Simulation summary

formula  space group  theory  result
NaRbCsP  P-3m1  r²SCAN+rVV10 shifted to the HSE06 gap  refractive index for 589 nm light polarised normal to the c axis 3.19; nc(589 nm) 2.96
TiMnK2S4  Fddd  r²SCAN+rVV10 shifted to the HSE06 gap  refractive index at 589 nm for light polarized along a 2.39; nb(589 nm) 2.17; nc(589 nm) 2.15
Cs2LiHg3F12  R-3  r²SCAN shifted to the HSE06 gap  refractive index for 589 nm light polarised normal to the c axis 1.77; nc(589 nm) 2.01
Rb2NaPuOF5  I4mm  r²SCAN shifted to the HSE06 gap  refractive index for 589 nm light polarised normal to the c axis 1.50; nc(589 nm) 1.60
TlKRb2I4  P2/m  r²SCAN+rVV10 shifted to the HSE06 gap  refractive index at 589 nm normal to the bc plane 1.91; nc(589 nm) 1.92; nb(589 nm) 1.92
NaCsSiS3  P-1  r²SCAN+rVV10 shifted to the HSE06 gap  principal refractive index at 589 nm (24° from a) 1.92; refractive index for 589 nm light polarised at an angle of 43° to the b-axis 2.02; refractive index for 589 nm light polarised at an angle of 51° to the b-axis 2.03
PuGaF6  R-3m  r²SCAN shifted to the HSE06 gap  refractive index for 589 nm light polarised normal to the c axis 1.41; nc(589 nm) 1.42
potassium tetrachlorozincate  Pna21  r²SCAN+rVV10 shifted to the HSE06 gap  refractive index at 589 nm for light polarized along a 1.66; nb(589 nm) 1.64; nc(589 nm) 1.64
In3Ta3O12B2  P-62m  r²SCAN shifted to the HSE06 gap  refractive index for 589 nm light polarised normal to the c axis 2.37; nc(589 nm) 2.41
AlGa2BiS6  C2/c  r²SCAN shifted to the HSE06 gap with spin–orbit coupling  nb(589 nm) 2.97; principal refractive index at 589 nm (41° from a) 3.01; n at 589 nm along the indicatrix axis 20° from the crystallographic c axis 3.34
C14H16O  P-1  r²SCAN+rVV10 shifted to the HSE06 gap  refractive index at 589 nm nearly parallel to a* 1.58; n at 589 nm along the indicatrix axis 3° from the crystallographic c axis 1.81; refractive index for 589 nm light polarised at an angle of 7° to the b-axis 1.87
Co2Mn3SnP6O24  P1  r²SCAN+U shifted to the HSE06 gap  refractive index at 589 nm approximately along c* 1.84; principal refractive index at 589 nm (48° from a) 1.88; refractive index for 589 nm light polarised at an angle of 18° to the b-axis 1.90
C9H7ClN2S2  P21  r²SCAN+rVV10 shifted to the HSE06 gap  principal refractive index at 589 nm (21° from a) 1.77; n at 589 nm along the indicatrix axis 34° from the crystallographic c axis 2.47; nb(589 nm) 2.78
CaAtF  P4/nmm  r²SCAN shifted to the HSE06 gap with spin–orbit coupling  refractive index for 589 nm light polarised normal to the c axis 2.24; nc(589 nm) 2.07
MoAgSr2O6  P21/c  r²SCAN shifted to the HSE06 gap  n at 589 nm along the indicatrix axis 26° from the crystallographic c axis 1.67; nb(589 nm) 1.93; principal refractive index at 589 nm (11° from a) 1.88
CdBi2F12  P-1  r²SCAN+rVV10 shifted to the HSE06 gap  n at 589 nm along the indicatrix axis 43° from the crystallographic c axis 1.63; refractive index for 589 nm light polarised at an angle of 40° to the b-axis 1.64; principal refractive index at 589 nm (41° from a) 1.65
Nb2CaN4  Cmcm  r²SCAN shifted to the HSE06 gap  refractive index at 589 nm for light polarized along a 4.71; nb(589 nm) 3.43; nc(589 nm) 3.76
PtPr2BaO5  P4/mbm  r²SCAN shifted to the HSE06 gap  refractive index for 589 nm light polarised normal to the c axis 2.28; nc(589 nm) 2.31
Cr4CdCuO8  I-4m2  r²SCAN+U shifted to the HSE06 gap  refractive index for 589 nm light polarised normal to the c axis 2.77; nc(589 nm) 2.33
Pu2MgCs2S6  C2/m  r²SCAN+rVV10 shifted to the HSE06 gap  refractive index along c* at a wavelength of 589 nm 2.18; nb(589 nm) 2.55; refractive index at 589 nm for light polarized along a 3.13